Simulation summary

Compound  Space group  System  Method  Result
K3Co2O4  C2/c  -  r²SCAN+U shifted to the HSE06 gap  refractive index at 589 nm (along b) 1.81; refractive index at 589 nm (at 6° from a) 1.93; refractive index at 589 nm (nearly perpendicular to the ab plane) 2.22
Y2TaIr3  P63/mmc  -  DFT-r2SCAN  shear modulus 72.3 GPa; Young's modulus 192 GPa; Poisson ratio 0.33; density 13.8 g/cm³; hydrostatic bulk modulus 189 GPa; universal anisotropy index 1.0
Y8Zn2In  C2/m  (110) surface, 14.4 Å film  PET-MAD-S 1.6 (machine-learned potential)  surface energy 1.13 J/m²
Na4Al3Si9O24Cl  P1  -  DFT-r2SCAN  mean Bader basin volume (Na) 9.5 Å³; mean Bader basin volume (Al) 3.5 Å³; mean Bader basin volume (Si) 2.7 Å³; mean Bader basin volume (O) 17.8 Å³; mean Bader basin volume (Cl) 44.1 Å³
Ba5Te4I  Immm  -  r²SCAN+rVV10  unscreened plasma energy of free electrons 2.40 eV; least unscreened plasma energy over polarisations 2.28 eV; lowest plasmon 1.10 eV; width of clear window above plasmon 1.77 eV; sunlight absorbed by an opaque piece 77 %; daylight through a 10 nm film 94 %
Zr4TiIn  P4/mmm  -  DFT-PBEsol  lowest optical phonon at the zone centre (negative if imaginary) 57.06 cm⁻¹
LaRu2SiC  Cmcm  -  DFT-r2SCAN  states at the Fermi level 0.52 per eV per atom
Y2AgO2  I4/mmm  -  DFT-r2SCAN  shear modulus 36.6 GPa; Young's modulus 95.8 GPa; Poisson ratio 0.31; density 5.80 g/cm³; hydrostatic bulk modulus 82.1 GPa; universal anisotropy index 1.9
SrMnS2  Cmcm  -  DFT-r2SCAN  net magnetic moment 0.00 μB per atom
Hf3Co6Si2  Im-3m  -  DFT-r2SCAN  plasma frequency 2.00 eV; rms Fermi velocity 1.67 ×10⁵ m/s; resistivity times mean free path 24.3 ×10⁻¹⁶ Ω m²; spin polarisation of current 33 %
Sr2SI2  R-3m  -  r²SCAN+D3(BJ)  lowest optical phonon at the zone centre (negative if imaginary) 46.92 cm⁻¹
NiPdGe2  Pmc21  -  DFT-r2SCAN  shear modulus 61 GPa; Young's modulus 159 GPa
AlMo3  Fm-3m  -  PET-OMat-S (machine-learned potential)  volume 15.5 Å³ per atom
Pb6CdS7  I4/mmm  -  DFT-r2SCAN  hole mass (harmonic mean over directions) 0.246 m_e
Fe4Pd4Ni  I4/mmm  (001) surface, 3.6 Å film  HISS  theoretical band gap 0.00 eV
TaFeCoZn  F-43m  -  DFT-r2SCAN  bulk modulus 168 GPa
KNa2NpO5  Immm  -  DFT-r2SCAN  electrons per atom (filled shells, K 3p) 6.0; band centre from the valence band top (filled shells, K 3p) -12.33 eV; electrons per atom (filled shells, Np 6d) 1.8; band centre from the valence band top (filled shells, Np 6d) -3.34 eV; electrons per atom (filled shells, Np 5f) 3.6; band centre from the valence band top (filled shells, Np 5f) -2.05 eV
SrNiRuSn2  P4/nmm  -  DFT-PBEsol  formation energy -0.29 eV per atom
P-4m2 AlInAs2(100) [zincblende (110)] on Cm InGa3N4(010) [wurtzite (11-20)]  -  -  r²SCAN+rVV10  work of separation 1.56 J/m²; shortest distance across 1.82 Å; interface dipole 0.309 eV
Ni2CuAuZn4  R-3m  -  DFT-r2SCAN  shear modulus 31.1 GPa; Young's modulus 87.4 GPa; Poisson ratio 0.40; density 10.4 g/cm³; hydrostatic bulk modulus 152 GPa; universal anisotropy index 25
Rb2Hg2PdCl8  C2/m  -  r²SCAN and r²SCAN+rVV10  electronic permittivity 3.38; ionic permittivity 4.31; refractive index 1.84; birefringence 0.170; reflectance below the gap 0.087; electronic polarisability 36.9 Å³ per formula unit
GeSiO4  Pc  (010) surface, 14.2 Å film  HSE06@PBE  surface electron affinity 4.42 eV
Na8P2S  C2/m  -  DFT-r2SCAN  electron mass (at 25° from [101]) 0.17 m_e; electron mass (at 23° from [10−1]) 0.18 m_e; electron mass (along b) 0.20 m_e
RbLiOsBr6  P312  189Os Mössbauer spectrum  r²SCAN+rVV10  isomer shift against a source of ¹⁸⁹Ir (Os) 1.08 mm/s